First-principles data

1. tetragonal AlGaCu2Se4 (#82): DD-r2SCANH with spin-orbit coupling computed VBM–CBM gap 1.8 eV; vs measured: CuAl0.5Ga0.5Se2 (alloy): band gap = 2.21 eV (single crystal, 10 K, from A exciton series, wavelength-modulated reflectivity)
2. tetragonal HfRaSeS2 (#140): HSE06 computed VBM–CBM gap 1.9 eV
3. orthorhombic MoCsAsO6 (#62): r2SCAN computed VBM–CBM gap 2.5 eV
4. monoclinic SnAgTlTe2 (#12): r2SCAN+rVV10 computed VBM–CBM gap 0.0 eV
5. cubic sodium potassium fluorosilicate (KNaSiF6) (#216): DD-r2SCANH computed VBM–CBM gap 14.4 eV
6. WMoSTe3 (P3m1), -1% biaxial strain in the (0001) plane: PBEsol0 computed VBM–CBM gap 1.4 eV
7. K2GeF6 (P-3m1): HSE06 computed VBM–CBM gap 8.8 eV
8. Sr3Co2O5Cl2 (Ccce): r2SCAN+U+rVV10 computed VBM–CBM gap 1.6 eV
9. tetragonal Ba9H4F14 (#107): HSE06 computed VBM–CBM gap 4.9 eV
10. triclinic Mo3VLiO12 (#1): r2SCAN+rVV10 computed VBM–CBM gap 2.4 eV
11. hexagonal W4NaP5 (#194), no spin: PBE computed VBM–CBM gap 0.0 eV
12. orthorhombic yttrium sulfofluoride (YSF) (#62): r2SCAN computed VBM–CBM gap 2.9 eV